Simulation summary

r²SCAN predicts that Y2PtGa3 (Fmmm) has an optical reflectivity R at 450 nm of 41 %, an optical reflectivity R at 550 nm of 49 %, an optical reflectivity R at 633 nm of 53 % and an optical reflectivity R at 650 nm of 53 %.
r²SCAN gives AgAu7Ga3 (C2/m) an optical reflectivity R at 450 nm of 68 %, an optical reflectivity R at 550 nm of 74 %, an optical reflectivity R at 633 nm of 77 % and an optical reflectivity R at 650 nm of 77 %.
r2SCAN+rVV10 gives PtTeSe (P3m1) an optical reflectivity R at 450 nm of 62 %, an optical reflectivity R at 550 nm of 58 %, an optical reflectivity R at 633 nm of 56 % and an optical reflectivity R at 650 nm of 55 %.
r²SCAN predicts that Sr2Au2Zn (C2/m) has an optical reflectivity R at 450 nm of 54 %, an optical reflectivity R at 550 nm of 56 %, an optical reflectivity R at 633 nm of 63 % and an optical reflectivity R at 650 nm of 63 %.
r²SCAN predicts that FeRh5Al4 (P4/mmm) has an optical reflectivity R at 450 nm of 50 %, an optical reflectivity R at 550 nm of 48 %, an optical reflectivity R at 633 nm of 49 % and an optical reflectivity R at 650 nm of 50 %.
r²SCAN gives Ca8Rh3Ag2 (Cmmm) an optical reflectivity R at 450 nm of 51 %, an optical reflectivity R at 550 nm of 59 %, an optical reflectivity R at 633 nm of 63 % and an optical reflectivity R at 650 nm of 63 %.
r²SCAN predicts that LaAl2Ge2 (I4/mmm) has an optical reflectivity R at 450 nm of 63 %, an optical reflectivity R at 550 nm of 57 %, an optical reflectivity R at 633 nm of 53 % and an optical reflectivity R at 650 nm of 53 %.
r²SCAN predicts that Sr2InSn (P2_1/m) has an optical reflectivity R at 450 nm of 46 %, an optical reflectivity R at 550 nm of 46 %, an optical reflectivity R at 633 nm of 46 % and an optical reflectivity R at 650 nm of 46 %.
r²SCAN predicts that CsRbAlF6 (P3m1) has an optical reflectivity R at 450 nm of 4 %, an optical reflectivity R at 550 nm of 4 %, an optical reflectivity R at 633 nm of 2 % and an optical reflectivity R at 650 nm of 2 %.
r²SCAN gives HfVN (P4/nmm) an optical reflectivity R at 450 nm of 44 %, an optical reflectivity R at 550 nm of 40 %, an optical reflectivity R at 633 nm of 41 % and an optical reflectivity R at 650 nm of 41 %.
r²SCAN gives Mg6Rh5 (Immm) an optical reflectivity R at 450 nm of 52 %, an optical reflectivity R at 550 nm of 59 %, an optical reflectivity R at 633 nm of 61 % and an optical reflectivity R at 650 nm of 60 %.
r²SCAN predicts that ScNbZn6 (P4/mmm) has an optical reflectivity R at 450 nm of 42 %, an optical reflectivity R at 550 nm of 45 %, an optical reflectivity R at 633 nm of 57 % and an optical reflectivity R at 650 nm of 59 %.
r²SCAN gives ZrPd2Ag (Pmmn) an optical reflectivity R at 450 nm of 53 %, an optical reflectivity R at 550 nm of 50 %, an optical reflectivity R at 633 nm of 48 % and an optical reflectivity R at 650 nm of 48 %.
r²SCAN gives La2Ir2AsPO2 (P4mm) an optical reflectivity R at 450 nm of 35 %, an optical reflectivity R at 550 nm of 34 %, an optical reflectivity R at 633 nm of 30 % and an optical reflectivity R at 650 nm of 30 %.
r²SCAN predicts that Sc2Ir3Si (R-3m) has an optical reflectivity R at 450 nm of 56 %, an optical reflectivity R at 550 nm of 56 %, an optical reflectivity R at 633 nm of 59 % and an optical reflectivity R at 650 nm of 60 %.
r²SCAN gives SrZrPt2 (P4/mmm) an optical reflectivity R at 450 nm of 45 %, an optical reflectivity R at 550 nm of 49 %, an optical reflectivity R at 633 nm of 51 % and an optical reflectivity R at 650 nm of 51 %.
r²SCAN predicts that MgPtAl3 (P2_1/m) has an optical reflectivity R at 450 nm of 65 %, an optical reflectivity R at 550 nm of 63 %, an optical reflectivity R at 633 nm of 66 % and an optical reflectivity R at 650 nm of 67 %.
r²SCAN predicts that Mg2Rh (Cmcm) has an optical reflectivity R at 450 nm of 47 %, an optical reflectivity R at 550 nm of 56 %, an optical reflectivity R at 633 nm of 62 % and an optical reflectivity R at 650 nm of 63 %.
r²SCAN predicts that LaMg5Ga2 (Immm) has an optical reflectivity R at 450 nm of 65 %, an optical reflectivity R at 550 nm of 65 %, an optical reflectivity R at 633 nm of 62 % and an optical reflectivity R at 650 nm of 63 %.
r²SCAN predicts that YV6Sn2Ge4 (P6/mmm) has an optical reflectivity R at 450 nm of 44 %, an optical reflectivity R at 550 nm of 45 %, an optical reflectivity R at 633 nm of 47 % and an optical reflectivity R at 650 nm of 48 %.
r²SCAN predicts that Sc5RhIn4 (P4/mmm) has an optical reflectivity R at 450 nm of 47 %, an optical reflectivity R at 550 nm of 47 %, an optical reflectivity R at 633 nm of 48 % and an optical reflectivity R at 650 nm of 48 %.
r²SCAN gives Cu3TiSe4 (P-43m) an optical reflectivity R at 450 nm of 32 %, an optical reflectivity R at 550 nm of 25 %, an optical reflectivity R at 633 nm of 22 % and an optical reflectivity R at 650 nm of 21 %.
r²SCAN predicts that Y4Ga2Te (I-42d) has an optical reflectivity R at 450 nm of 39 %, an optical reflectivity R at 550 nm of 40 %, an optical reflectivity R at 633 nm of 43 % and an optical reflectivity R at 650 nm of 45 %.
r²SCAN predicts that ScHfPTe (R3m) has an optical reflectivity R at 450 nm of 37 %, an optical reflectivity R at 550 nm of 37 %, an optical reflectivity R at 633 nm of 43 % and an optical reflectivity R at 650 nm of 44 %.
r²SCAN predicts that Sc2MgIr3 (Cmmm) has an optical reflectivity R at 450 nm of 42 %, an optical reflectivity R at 550 nm of 54 %, an optical reflectivity R at 633 nm of 62 % and an optical reflectivity R at 650 nm of 63 %.
r²SCAN predicts that Y2PdPt3Ga4 (P-4m2) has an optical reflectivity R at 450 nm of 48 %, an optical reflectivity R at 550 nm of 52 %, an optical reflectivity R at 633 nm of 63 % and an optical reflectivity R at 650 nm of 64 %.
r²SCAN predicts that Ba3InAlSi2 (Imm2) has an optical reflectivity R at 450 nm of 44 %, an optical reflectivity R at 550 nm of 41 %, an optical reflectivity R at 633 nm of 40 % and an optical reflectivity R at 650 nm of 40 %.
r²SCAN predicts that Ca3HfPd4 (P4/mmm) has an optical reflectivity R at 450 nm of 45 %, an optical reflectivity R at 550 nm of 61 %, an optical reflectivity R at 633 nm of 71 % and an optical reflectivity R at 650 nm of 72 %.
r²SCAN gives Fe3Sn2S2 (R-3m) an optical reflectivity R at 450 nm of 40 %, an optical reflectivity R at 550 nm of 51 %, an optical reflectivity R at 633 nm of 53 % and an optical reflectivity R at 650 nm of 53 %.
r²SCAN predicts that Sr2Ni5Zn12 (R-3m) has an optical reflectivity R at 450 nm of 55 %, an optical reflectivity R at 550 nm of 54 %, an optical reflectivity R at 633 nm of 60 % and an optical reflectivity R at 650 nm of 61 %.
r²SCAN predicts that Sc3RuAl3Si2 (P-62m) has an optical reflectivity R at 450 nm of 55 %, an optical reflectivity R at 550 nm of 45 %, an optical reflectivity R at 633 nm of 51 % and an optical reflectivity R at 650 nm of 51 %.
r²SCAN gives ScZrIr6 (P4/mmm) an optical reflectivity R at 450 nm of 46 %, an optical reflectivity R at 550 nm of 58 %, an optical reflectivity R at 633 nm of 60 % and an optical reflectivity R at 650 nm of 60 %.